Task: estimate the Boltzmann equation in r2SCAN+U, with Cl's mass set to 195 result for Mn₅(AsO₄)₃Cl [P6₃/m, #176] (temperature: 300, mass of: Cl, mass: 195.0).
Answer: mean fractional linewidth ⟨Γ/ω⟩ at T = 300 K from the phonon BTE (r2SCAN+U, one element assigned a different mass) 3.51 %, fraction of κ_L due to wave-like tunneling at 300 K from the r2SCAN+U Boltzmann transport equation with one element's atomic mass altered 22.53 %, proportion of heat-carrying phonon scattering caused by 4-phonon interactions at 300 K (Peierls-Boltzmann equation, r2SCAN with a Hubbard U correction, one element assigned a different mass) 7.9 % and phonon mean free path at 50% cumulative lattice thermal conductivity at 300 K (BTE, r2SCAN+U, one element's mass changed) 25.5 nm

Q: What does Boltzmann equation in r2SCAN+U, with Sb's mass set to 52 give for CrSbO4 [Cmmm] (temperature: 300, mass of: Sb, mass: 52.0)?
A: The mean fractional linewidth ⟨Γ/ω⟩ at T = 300 K from the phonon BTE (r2SCAN+U, one element assigned a different mass) is 0.55 %, the fraction of κ_L due to wave-like tunneling at 300 K from the r2SCAN+U Boltzmann transport equation with one element's atomic mass altered is 0.32 %, the proportion of heat-carrying phonon scattering caused by 4-phonon interactions at 300 K (Peierls-Boltzmann equation, r2SCAN with a Hubbard U correction, one element assigned a different mass) is 4.5 % and the phonon mean free path at 50% cumulative lattice thermal conductivity at 300 K (BTE, r2SCAN+U, one element's mass changed) is 72.8 nm.